Computed values

Within r2SCAN+U, trigonal K$_3$NiPd$_2$F$_9$ [P$\bar{3}$m1] is found to have a unit cell volume of 218.8 Å³, a number of formula units Z of 1 and a volume per atom of 14.59 Å³.
Within r²SCAN, tetragonal SrCa$_2$Ga [P4/mmm] is found to have a conventional cell volume (4 atoms) of 143.8 Å³.
Within r²SCAN, monoclinic CrTa$_{11}$N$_{12}$ [C2] is found to have a unit cell volume of 510.7 Å³, a number of formula units Z of 2 and a volume per atom of 10.64 Å³.
orthorhombic Cd$_3$ZnTe$_2$Se$_2$ [Cmm2] was studied in MACE-MPA-0+D3(BJ) (machine-learned potential), where its unit-cell volume equals 482.4 Å³ and its number of atoms in the cell equals 16.
Within r²SCAN, hexagonal Y$_3$Rh$_9$In$_3$Si$_2$ [P$\bar{6}$2m] is found to have a unit-cell volume (Z = 1) of 287.1 Å³.
Within PBEsol, InGaTe2 [R-3m] is found to have a unit cell volume (hexagonal axes) of 321.4 Å³ and a number of formula units Z of 3.
trigonal MgCdAsCl [P3m1] was studied in PET-OMat-S (machine-learned potential), where its conventional cell volume equals 117.2 Å³, its number of formula units Z equals 1 and its volume per atom equals 29.29 Å³.
ThCr2Si2-type BaNi$_2$As$_2$ was studied in PBE, where its unit cell volume equals 203.6 Å³ and its number of formula units Z equals 2.
orthorhombic Al$_2$B$_2$N$_3$P [Amm2] was studied in PBE, where its conventional cell volume equals 161.2 Å³, its number of formula units Z equals 2 and its volume per atom equals 10.07 Å³.
Within r²SCAN, K2PtO4 [I4/mmm] is found to have a cell volume of 269.1 Å³ and a number of atoms in the cell of 14.
Within PBEsol, monoclinic ZrSn$_2$PtSe$_8$ [C2/m] is found to have a conventional cell volume of 605.2 Å³ and a number of formula units Z of 2.
Mg2ZnO3 [P42/mmc] was studied in PET-MAD-S 1.6 (machine-learned potential), where its unit cell volume equals 173.0 Å³, its number of atoms in the cell equals 12 and its volume per atom equals 14.42 Å³.
Within PBE, cubic Nb$_3$Ni [Pm$\bar{3}$n] is found to have a unit cell volume of 131.8 Å³ and a number of formula units Z of 2.
monoclinic ordered In$_{0.75}$Al$_{0.25}$As [Cm] was studied in PBEsol, where its unit cell volume (16 atoms) equals 427.8 Å³.
Within r²SCAN, trigonal ordered Ba$_{0.25}$Ca$_{0.75}$Al$_2$ [P3m1] is found to have a unit cell volume of 269.6 Å³ and a number of atoms in the cell of 12.
Within r2SCAN+rVV10, monoclinic Cs$_3$DyEr$_2$Se$_6$ [C2/m] is found to have a conventional cell volume of 753.1 Å³, a number of formula units Z of 2 and a volume per atom of 31.38 Å³.
triclinic Cu$_2$GaBTeSe$_3$ [P1] was studied in PBEsol, where its conventional cell volume (8 atoms) equals 160.8 Å³ and its volume per atom equals 20.10 Å³.
Within PBE, hexagonal Zn$_2$Bi [P6$_3$/mmc] is found to have a cell volume (6 atoms) of 134.8 Å³.
BaAu2GeS4 [I222] was studied in r2SCAN+rVV10, where its cell volume V equals 394.2 Å³ and its number of atoms in the cell equals 16.
Cu2YGaS4 [I-4] was studied in HSE06, where its unit cell volume (Z = 2) equals 338.3 Å³ and its volume per atom equals 21.14 Å³.
Within r2SCAN+U, triclinic Cu$_3$Mn$_2$F$_{12}$·12H$_2$O [P$\bar{1}$] is found to have a conventional cell volume of 453.7 Å³, a number of atoms in the cell of 53 and a volume per atom of 8.560 Å³.
Within r²SCAN, tetragonal ScIn$_4$N$_5$ [I4/m] is found to have a cell volume of 247.8 Å³ and a number of formula units Z of 2.
Within r²SCAN, the calcium gold nitride Ca2AuN [No. 160] is found to have a unit-cell volume (hexagonal axes, 12 atoms) of 242.7 Å³.
Within LDA, monoclinic SbGa$_3$P$_2$As$_2$ [Cm] is found to have a volume of the unit cell (Z = 2) of 349.1 Å³.
monoclinic ScTiTa$_2$C$_4$ [P2/m] was studied in r²SCAN, where its cell volume equals 89.12 Å³ and its number of atoms in the cell equals 8.
orthorhombic Cs$_2$Pb$_2$ICl$_3$Br$_2$ [Fmmm] was studied in SevenNet-0 (machine-learned potential), where its unit cell volume equals 1682 Å³ and its number of formula units Z equals 4.
Within r2SCAN+rVV10, tetragonal La$_2$Ni$_2$Se$_5$ [P4$_2$/m] is found to have a cell volume (18 atoms) of 432.9 Å³.
orthorhombic Hf$_8$Au$_2$SiGeC$_4$ [Imm2] was studied in r²SCAN, where its unit-cell volume equals 512.7 Å³, its number of formula units Z equals 2 and its volume per atom equals 16.02 Å³.
Within optB88-vdW, hexagonal NiB$_2$ [P6$_3$/mmc] is found to have a volume of the unit cell of 49.32 Å³ and a number of atoms in the cell of 6.
Within LDA, BaSrHf2O6 [P4/mmm] is found to have a cell volume V of 135.5 Å³, a number of atoms in the cell of 10 and a volume per atom of 13.55 Å³.
Within PBEsol, cubic Ag$_3$TaTe$_4$ [P$\bar{4}$3m] is found to have a unit-cell volume of 251.5 Å³ and a number of atoms in the cell of 8.
orthorhombic Zn$_3$SO$_2$ [Cmc2$_1$] was studied in PBE, where its unit-cell volume equals 350.1 Å³ and its number of atoms in the cell equals 24.